Crystal & Space group & Functional & Result & experiment \\
\hline
CaMn3P2 & C2/m & DFT-r2SCAN & formation energy from the elements -0.7 eV per atom & - \\
NaSbSe2 & R-3m & DFT-HSE06 & calculated Eg^dir 1.458 eV & NaSbSe2 (Fm-3m): band gap 1.3 eV (298 K, approximate) \\